Calculated properties

1. In<sub>2</sub>AlSb<sub>3</sub> in #63: r2SCAN meta-GGA N(E) within ~0.4 eV of E<sub>F</sub> 0.392 states/eV per atom
2. TiRh3 in Pm-3m, Y substituting for Rh, 1 in 24: HSE06 hybrid DFT N(E) within ~0.4 eV of E<sub>F</sub> 0.550 states/eV per atom
3. Ba<sub>2</sub>Zn<sub>2</sub>SiSn in #187, strontium on the barium site, substitution level 1/8: HISS N(E) within ~0.4 eV of E<sub>F</sub> 0.222 states/eV per atom
4. Ba3PtPd8 in R-3m: HSE06 hybrid DFT N(E) within ~0.4 eV of E<sub>F</sub> 0.482 states/eV per atom
5. Pt<sub>2</sub>Al<sub>3</sub> in #164, indium on the aluminum site (6-fold site), substitution level 1/27: SCAN N(E) within ~0.4 eV of E<sub>F</sub> 0.183 states/eV per atom
6. RuIr3 in P63/mmc: DFT-LDA N(E) within ~0.4 eV of E<sub>F</sub> 1.084 states/eV per atom
7. Sc4SnC2Se in P-6m2, neutral Se-on-Sn antisite, 32-atom cell: r2SCAN+SOC N(E) within ~0.4 eV of E<sub>F</sub> 0.193 states/eV per atom
8. W<sub>3</sub>VSe<sub>8</sub> in #187: DFT-LDA N(E) within ~0.4 eV of E<sub>F</sub> 0.203 states/eV per atom, spin polarization near the Fermi level -8.41 %, largest atomic spin magnetic moment 0.791 Bohr magnetons
9. VWS2Se2 in P1, no. 1, Bi atom occupying a S lattice site (site 4 of 4), sublattice concentration 1/8: DFT-LDA (remark: doubtful: the cells may differ in a second way, such as a distortion that only some of them made, so their differences needn't come from the stated change) N(E) within ~0.4 eV of E<sub>F</sub> 0.546 states/eV per atom
10. Sc2AsSb in P4/mmm: HISS N(E) within ~0.4 eV of E<sub>F</sub> 0.085 states/eV per atom
11. Sn4Se5Te3 in P3m1, on the lattice of W4Se5Te3: r2SCAN+D3(BJ) N(E) within ~0.4 eV of E<sub>F</sub> 0.520 states/eV per atom
12. Ca<sub>2</sub>Cu<sub>4</sub>AlGe<sub>3</sub> in #21, gold on the copper site (site 3 of 3), substitution level 1/12: r2SCAN meta-GGA N(E) within ~0.4 eV of E<sub>F</sub> 0.366 states/eV per atom
13. RuPd3Ir2Si3 in Ima2: r2SCAN meta-GGA N(E) within ~0.4 eV of E<sub>F</sub> 0.633 states/eV per atom, energy difference ΔE with respect to the Amm2 ordered configuration 2.446 meV per atom
14. Hf<sub>4</sub>SnAsN<sub>2</sub> in #187, tungsten on the hafnium site (site 2 of 2), substitution level 1/16: DFT-LDA N(E) within ~0.4 eV of E<sub>F</sub> 0.379 states/eV per atom
15. Zr<sub>3</sub>Ti<sub>2</sub>Ag in #123: HISS N(E) within ~0.4 eV of E<sub>F</sub> 0.771 states/eV per atom
16. Ta<sub>4</sub>CoP in #97, neutral tantalum on the cobalt site, 24-atom simulation cell: SCAN+rVV10 N(E) within ~0.4 eV of E<sub>F</sub> 0.649 states/eV per atom
17. La<sub>4</sub>Bi<sub>2</sub>AsN<sub>2</sub> in #12: HSE06 hybrid DFT N(E) within ~0.4 eV of E<sub>F</sub> 0.252 states/eV per atom
18. TaVNb<sub>2</sub>W<sub>2</sub>C<sub>6</sub> in #38: rev-vdW-DF2 N(E) within ~0.4 eV of E<sub>F</sub> 0.477 states/eV per atom
19. La<sub>3</sub>LuCo<sub>4</sub>Si<sub>4</sub> in #107: rev-vdW-DF2 N(E) within ~0.4 eV of E<sub>F</sub> 0.645 states/eV per atom
20. Zr<sub>2</sub>Ta<sub>2</sub>WC<sub>5</sub> in #12: HSE06 hybrid DFT N(E) within ~0.4 eV of E<sub>F</sub> 0.223 states/eV per atom
21. Nb<sub>2</sub>SeS in #25, 2/2 SL: SOGGA N(E) within ~0.4 eV of E<sub>F</sub> 0.622 states/eV per atom
22. Ru<sub>2</sub>Co<sub>3</sub> in #156, palladium on the cobalt site (site 4 of 6), doped with 5.56% palladium: GGA-PBEsol N(E) within ~0.4 eV of E<sub>F</sub> 1.042 states/eV per atom, spin polarization near the Fermi level -19.61 %, net μ<sub>spin</sub> per cell 24.78 Bohr magnetons, largest atomic spin magnetic moment 1.741 Bohr magnetons
23. Zr<sub>3</sub>TiN<sub>4</sub> in #65, neutral nitrogen vacancy (next to 2 Ti and 4 Zr), 32-atom simulation cell: HSE06 hybrid DFT N(E) within ~0.4 eV of E<sub>F</sub> 0.298 states/eV per atom
24. Ni<sub>2</sub>In<sub>3</sub> in #164, sodium on the nickel site, substitution level 1/12: r2SCAN+rVV10 N(E) within ~0.4 eV of E<sub>F</sub> 0.332 states/eV per atom
25. Ti<sub>6</sub>C<sub>3</sub>SO in #5: GGA-PBEsol N(E) within ~0.4 eV of E<sub>F</sub> 0.428 states/eV per atom, Γ-point frequency of the computational cell's topmost phonon branch 681.3 cm^-1, mixing energy relative to Ti<sub>6</sub>C<sub>3</sub>O<sub>2</sub> and Ti<sub>6</sub>C<sub>3</sub>S<sub>2</sub> in the C2/m structure 58.39 meV per atom
26. CaScS2 in R-3m, neutral Ca vacancy, 28-atom cell: r2SCAN meta-GGA N(E) within ~0.4 eV of E<sub>F</sub> 0.391 states/eV per atom
27. La<sub>12</sub>In<sub>3</sub>Al in #123, yttrium on the lanthanum site (site 3 of 5), substitution level 1/24: N12 N(E) within ~0.4 eV of E<sub>F</sub> 1.465 states/eV per atom
28. NbRuCoAl in #216: LDA+SOC N(E) within ~0.4 eV of E<sub>F</sub> 0.783 states/eV per atom, largest atomic spin magnetic moment 0.601 Bohr magnetons, largest orbital moment magnitude on any atom 0.016 Bohr magnetons
29. HfZrTa<sub>2</sub>Te<sub>8</sub> in #164, sulfur on the tellurium site (site 1 of 4), substitution level 1/24: HSE06+D3(BJ) N(E) within ~0.4 eV of E<sub>F</sub> 0.397 states/eV per atom
30. TaSn<sub>2</sub>PtSe<sub>8</sub> in #156, sulfur on the selenium site (site 5 of 8), substitution level 1/32: r2SCAN+rVV10 N(E) within ~0.4 eV of E<sub>F</sub> 0.191 states/eV per atom
31. FeNi<sub>3</sub>B<sub>2</sub> in #5, zinc on the nickel site (next to 4 B, 4 Fe and 7 Ni), doped with 8.33% zinc: HSE06 hybrid DFT N(E) within ~0.4 eV of E<sub>F</sub> 0.278 states/eV per atom, spin polarization near the Fermi level -22.38 %, net μ<sub>spin</sub> per cell 11.64 Bohr magnetons, largest atomic spin magnetic moment 2.962 Bohr magnetons
32. Ti<sub>6</sub>CoS<sub>2</sub> in #157, neutral titanium vacancy (12-fold site), 27-atom simulation cell: v2-sregTM N(E) within ~0.4 eV of E<sub>F</sub> 0.820 states/eV per atom